First-principles data

orthorhombic Bi2Se3 (Pnma) / HSE06 with spin-orbit coupling / share of Rashba's pattern in the conduction edge's spins in HSE06: 0.00 % / valley splitting of the valence edge in HSE06: 0.000 meV / excess of the least direct gap over the band gap with spin-orbit coupling in HSE06: 0.00 eV